When Ca₂Mg₆Sn₃ in P-62m is calculated with DFT (r2SCAN), the volume of the unit cell (Z = 1) is 296.1 Å³.
We ran MACE-MPA-0 (machine-learned potential) on Fe₆PdNi₅ in Cmmm and found that its volume of the unit cell is 283.9 Å³ and its number of atoms in the cell is 24.
When La₄SiSI₂ in P2/m is calculated with r2SCAN+rVV10, the volume of the unit cell is 250.1 Å³ and the number of atoms in the cell is 8.
We ran DFT (PBE) on Ca₆Pt₃Ge in P6₃mc and found that its volume of the unit cell is 502.6 Å³ and its number of atoms in the cell is 20.